Simulation summary

With HSE06+BSE, we obtain for monoclinic Y3ScGa4O12 (Pm) (on the lattice of Y3ScAl4O12) a binding energy E_bind of the lowest momentum-direct exciton of 1.082 eV, an E_X (lowest bright state) of 5.934 eV and an index of refraction at 589 nm (excitons included) of 2.038. Calculations on monoclinic TeCl3 (Cm) (at 2 GPa) with HSE06+BSE yield a binding energy E_bind of the lowest momentum-direct exciton of 0.984 eV, an E_X (lowest bright state) of 2.978 eV and an index of refraction at 589 nm (excitons included) of 2.405. With HSE06+BSE, we obtain for trigonal AgSnGaF6 (P312) (at 10 GPa) a binding energy E_bind of the lowest momentum-direct exciton of 1.125 eV, an E_X (lowest bright state) of 3.182 eV and an index of refraction at 589 nm (excitons included) of 1.949. Calculations on trigonal Li2HfF6 (P-31m) with G0W0+BSE yield a binding energy E_bind of the lowest momentum-direct exciton of 3.280 eV, an E_X (lowest bright state) of 9.777 eV and an index of refraction at 589 nm (excitons included) of 1.493. Calculations on BaCF (C2/m) (+1.2% biaxial strain in the (001) plane) with HSE06+BSE yield a binding energy E_bind of the lowest momentum-direct exciton of 1.290 eV, an E_X (lowest bright state) of 4.069 eV and an index of refraction at 589 nm (excitons included) of 1.773. Calculations on α-cristobalite GeO2 (P4_12_12) (+2.4% biaxial strain in the (100) plane, other dimensions held) with HSE06+BSE yield a binding energy E_bind of the lowest momentum-direct exciton of 1.056 eV and an index of refraction at 589 nm (excitons included) of 1.726. Experimentally, unstrained GeO2 (quartz, P3121) has a refractive index of 1.735. With G0W0+BSE, we obtain for monoclinic SnSi4O9 (C2) (at 3 GPa) a binding energy E_bind of the lowest momentum-direct exciton of 0.735 eV, an E_X (lowest bright state) of 4.700 eV and an index of refraction at 589 nm (excitons included) of 1.905. With G0W0+BSE, we obtain for tetragonal NaLiTeO4 (I-4) (+0.8% uniaxial strain along [110]) a binding energy E_bind of the lowest momentum-direct exciton of 2.681 eV, an E_X (lowest bright state) of 5.382 eV and an index of refraction at 589 nm (excitons included) of 1.583. Calculations on trigonal BeS (P-3m1) with HSE06+BSE yield a binding energy E_bind of the lowest momentum-direct exciton of 0.692 eV, an E_X (lowest bright state) of 5.265 eV and an index of refraction at 589 nm (excitons included) of 2.321. With HSE06+BSE, we obtain for AgBC4N4 (P-43m) a binding energy E_bind of the lowest momentum-direct exciton of 1.887 eV, an E_X (lowest bright state) of 4.370 eV and an index of refraction at 589 nm (excitons included) of 1.659. Calculations on C8H4N2 (P21/c) with G0W0+BSE yield a binding energy E_bind of the lowest momentum-direct exciton of 1.396 eV, an E_X (lowest bright state) of 4.505 eV and an index of refraction at 589 nm (excitons included) of 1.763. Calculations on orthorhombic ZnHF (Pmn2_1) (on the lattice of MgHF) with G0W0+BSE yield a binding energy E_bind of the lowest momentum-direct exciton of 0.609 eV, an E_X (lowest bright state) of 3.921 eV, a strong optical absorption onset E_onset at 10 μm⁻¹ of 3.767 eV, a power reflection coefficient at 589 nm of 13.42 % and an optical constant n at 589 nm of 2.156. With HSE06+BSE, we obtain for double perovskite Cs2KInF6 a binding energy E_bind of the lowest momentum-direct exciton of 2.136 eV, an E_X (lowest bright state) of 6.159 eV and an index of refraction at 589 nm (excitons included) of 1.560. With HSE06+BSE, we obtain for Li2ZnBr2I2 (P1) (+2% uniaxial strain along [010], other dimensions held) a binding energy E_bind of the lowest momentum-direct exciton of 0.697 eV, an E_X (lowest bright state) of 3.845 eV and an index of refraction at 589 nm (excitons included) of 2.042. Calculations on MnRe2O8 (P-3m1) (+0.5% biaxial strain in the (0001) plane) with HSE06+BSE (remark: not the ground state) yield a binding energy E_bind of the lowest momentum-direct exciton of 1.288 eV, an E_X (lowest bright state) of 2.810 eV and an index of refraction at 589 nm (excitons included) of 2.059. With HSE06+BSE, we obtain for tetragonal ZrCl4 (I-42m) (at 2 GPa) a binding energy E_bind of the lowest momentum-direct exciton of 1.856 eV, an E_X (lowest bright state) of 3.935 eV and an index of refraction at 589 nm (excitons included) of 1.962. Calculations on cubic InB3N4 (P-43m) with HSE06+BSE yield a binding energy E_bind of the lowest momentum-direct exciton of 0.271 eV and an index of refraction at 589 nm (excitons included) of 2.379. Calculations on rhombohedral C5N4 (R3c) (+6.75% shear strain between [1-100] and [11-20]) with HSE06+BSE yield a binding energy E_bind of the lowest momentum-direct exciton of 3.234 eV, an E_X (lowest bright state) of 5.403 eV and an index of refraction at 589 nm (excitons included) of 1.666. Calculations on monoclinic Sr2GeO4 (P2_1/m) (at 4 GPa) with G0W0+BSE yield a binding energy E_bind of the lowest momentum-direct exciton of 0.800 eV, an E_X (lowest bright state) of 5.471 eV and an index of refraction at 589 nm (excitons included) of 1.814. With HSE06+BSE, we obtain for monoclinic CaV2O6 (C2/m) (+1% uniaxial strain along [001]) a binding energy E_bind of the lowest momentum-direct exciton of 1.811 eV, an E_X (lowest bright state) of 2.709 eV and an index of refraction at 589 nm (excitons included) of 2.132. With HSE06+BSE, we obtain for fluorite-type SrF2 a binding energy E_bind of the lowest momentum-direct exciton of 1.414 eV, an E_X (lowest bright state) of 7.747 eV and an index of refraction at 589 nm (excitons included) of 1.565. In the lab, SrF2 (Fm-3m) shows a refractive index of 1.438 (single crystal, at 589 nm, undoped, refractometer). With HSE06+BSE, we obtain for trigonal CsK2F3 (P-3m1) a binding energy E_bind of the lowest momentum-direct exciton of 1.423 eV, an E_X (lowest bright state) of 6.454 eV and an index of refraction at 589 nm (excitons included) of 1.557.